First-principles data

We ran r2SCAN on tetragonal Sn3Ge [P-4m2] (temp. 600 K) and found that its median heat-carrier MFP is 120 nm, its median heat-carrier speed is 2.0 km s⁻¹ and its median phonon lifetime (heat-carrying modes) is 55 ps. When tetragonal SnMg2SrSi [I4mm] is calculated with r2SCAN+D3(BJ)-ATM+SOC, the calculated band gap Eg is 0.00 eV. When FeSi-type SnRh (temp. 600 K) is calculated with r2SCAN, the force from third-order IFCs as % of that from second-order IFCs at classical thermal displacements is 25, the four-phonon share of heat-carrying phonon scattering in per cent is 13 and the off-diagonal contribution to lattice thermal conductivity in percent is 14. We ran r2SCAN+U+rVV10 on Ca2MnSnCl8 [P2/m] and found that its TN is 1.4 K, its MFA critical temperature Tc is 2.0 K, its Weiss constant θ is -1.9 K and its magnon bandwidth is 0.22 meV.